Sc2VInN (P4/mmm) by r2SCAN → mean Bader effective charge QB of Sc 1.52 e, mean Bader effective charge QB of V 0.78 e, mean Bader effective charge QB of In -1.84 e, mean Bader effective charge QB of N -1.98 e
ordered Cd0.75Hg0.25Te (Pc) by r2SCAN → enthalpy of formation -0.47 eV/atom
PdPt2Se6 (P-31m) by r²SCAN+rVV10 → electron affinity of the monolayer 4.63 eV, layer thickness between outermost atomic planes 2.66 Å, monolayer strain on release from the crystal -1.8 %, interlayer d-spacing of the bulk 5.04 Å, distance of closest approach between atoms of different layers 3.25 Å
NbMo2Pt2Al6 (Cm) by PET-OMat-S (machine-learned potential) (remark: without LO-TO splitting) → highest phonon wavenumber at q = 0 (without LO–TO splitting) 354 cm^-1
Ni3Cu2 (R-3m) by r2SCAN → ρλ product along the least favorable axis 8.00 ×10⁻¹⁶ Ω m², degree of transport spin polarisation 37 %
Ta3AuN (Cmcm) by r2SCAN → bulk modulus 245 GPa
Ce2SnH2 (I4/mmm) by r2SCAN → enthalpy of formation -0.78 eV/atom
cubic hafnium(IV) nitride, silicon-on-nitrogen substitution (Si_N) by r²SCAN with HSE06 band edges → emission FWHM at room temperature for hole capture in charge state -1 0.37 eV
ScRhAl2 (Cmcm) by r2SCAN → electron occupation of the 3d subshell per scandium atom 1.7, band center ε_3d − EF of occupied Sc states -2.08 eV, electron occupation of the 4d subshell per rhodium atom 8.5, band center ε_4d − EF of occupied Rh states -2.95 eV, electron occupation of the 3p subshell per aluminum atom 2.3, band center ε_3p − EF of occupied Al states -3.06 eV
SrPd4Si4 (P42/nmc) by r2SCAN → ωp 3.65 eV, square root of the mean-square Fermi velocity 5.26 ×10⁵ m/s, ρ0 × λ 21.3 ×10⁻¹⁶ Ω m², min. plasma freq. 3.47 eV, ħω_p (max) 3.99 eV, best-axis ρλ 18.5 ×10⁻¹⁶ Ω m²
β-GeS2 (P21/c), on the r2SCAN+rVV10 structure by LC-ωPBE → calculated Eg (direct) 8.60 eV
LiICl4 (P21/c) by r²SCAN+rVV10 → atomic volume 25.3 Å³/atom
ordered CdTe0.5Se0.5 (I-42d), tellurium on the selenium site (Te_Se), in the growth regime where the defect forms most readily by r²SCAN+rVV10 with HSE06 band edges → formation energy at the VBM for charge state 0 0.06 eV
lithium tantalate (LiTaO3) (Pnma) by r²SCAN shifted to the HSE06 gap → refractive index for 589 nm light polarised parallel to the a-axis 2.26, b-axis refractive index at 589 nm 1.98, RI at 589 nm (along c) 2.15 [lab value: LiTaO3 (R3c): refractive index 2.18 (single crystal, in the basal plane, ordinary index), refractive index 2.18 (at 550 nm, along c, 300 K)]
Cs2PdAuBr6 (I4/mmm) by r²SCAN+rVV10 → mean Bader effective charge QB of Cs 0.85 e, mean Bader effective charge QB of Pd 0.53 e, mean Bader effective charge QB of Au 0.41 e, mean Bader effective charge QB of Br -0.44 e
In8Ga5Sn (I-4) by r2SCAN → nearest-neighbour In–Ga distance 2.96 Å, nearest-neighbour In–Sn distance 3.09 Å
Mn3FeAl4 (P4/mmm) by r2SCAN → magnetization 0.063 T, spin polarization P at the Fermi energy 18 %
(100)-oriented double perovskite barium manganese tungstate surface, terminated by a half-occupied layer of Ba over O by r²SCAN+U → mean in-plane tensile surface stress 2.1 N/m
MgPd12Cd3 (Im-3m) by r2SCAN → atomic volume 15.7 Å³/atom
LaCuGaAl (R3m) by r2SCAN → zz component of the La electric-field-gradient tensor in its principal axis system 0.00 ×10²¹ V/m², zz component of the Cu electric-field-gradient tensor in its principal axis system 0.24 ×10²¹ V/m², EFG asymmetry (Cu) 0.00, magnitude of e²qQ/h at the Cu site 1.29 MHz, highest ν_NQR(Cu) 0.643 MHz, zz component of the Ga electric-field-gradient tensor in its principal axis system 0.27 ×10²¹ V/m²
Pt8Sb (I4/mmm) by r2SCAN → atomic volume 15.8 Å³/atom
CdHgZn4Se6 (P3m1) by GW (G₀W₀@r²SCAN) → calculated bandgap energy 1.15 eV
C12H8AgN5O3 (C2) by r²SCAN+D3(BJ) → CBM effective mass 2.52 m0
LaMg2NbN4 (Pmn21), at T = 600 K by r2SCAN → force from third-order IFCs as % of that from second-order IFCs at classical thermal displacements 21, four-phonon share of heat-carrying phonon scattering in per cent 6, percentage contribution of tunneling to thermal conductivity 8
MgAl2GeN4 (I-4) by PET-MAD-S 1.6 (machine-learned potential) → enthalpy of formation -1.17 eV/atom
AgAu7Ga2 (I4/mmm) by r2SCAN → ρλ product along the least favorable axis 11.1 ×10⁻¹⁶ Ω m²
KLiBeF4 (P63) by the RPA on formation and cohesion (on r²SCAN's orbitals) → RPA energy of formation ΔEf -3.318 eV/atom
LiCrW2O8 (C2/c) by r²SCAN + SOC → orbital magnetic moment of chromium with spins along the b axis -0.039 Bohr magnetons
lanthanum copper oxytelluride (LaCuOTe) (P4/nmm) by r2SCAN → nearest-neighbour La–O distance 2.40 Å, nearest-neighbour Cu–Te distance 2.65 Å
Li3CuO2 (Ibam) by r²SCAN shifted to the HSE06 gap → long-wavelength refractive index 1.97, ε∞ 3.88, real refractive index (589 nm) 2.04, static electronic birefringence 0.158, birefringence Δn at 589 nm 0.198, Abbe number 19
FePd4Au (Pmmm) by r2SCAN (remark: metallic, and in good metals electrons carry most of the heat) → bulk-to-shear modulus ratio 4.26, longitudinal sound velocity 4.32 km s⁻¹, transverse speed of sound 1.82 km s⁻¹, mean sound speed 2.06 km s⁻¹, TD 249 K, minimum lattice thermal conductivity κ_min 0.73 W/(m K)
Zr2FeZn3 (R-3m) by r2SCAN → zz component of the Zn electric-field-gradient tensor in its principal axis system -3.14 ×10²¹ V/m², EFG asymmetry (Zn) 0.97, magnitude of e²qQ/h at the Zn site 9.25 MHz, highest ν_NQR(Zn) 2.46 MHz